Formula & Symmetry & Case & Theory & Formation energy with Fermi level at valence band top (charge +1) [eV] & Formation energy with Fermi level at valence band top (charge -1) [eV] \\
\hline
ordered Mg0.5Cd0.5Te & Pmn2_1 & In dopant on a Cd site (In_Cd), under the most favorable growth conditions for the defect & r2SCAN+rVV10 with HSE06 band edges & -0.96 & 2.82 \\